Computed values

compound & space group & functional & result \\
\hline
cubic perovskite potassium tin iodide & - & PET-OMAD-S (machine-learned potential) & unit cell volume 226.6 Å³; number of atoms in the cell 5; volume per atom 45.32 Å³ \\
calcium selenite & R3c & r2SCAN & unit cell volume (hexagonal axes, Z = 6) 438.6 Å³; volume per atom 14.62 Å³ \\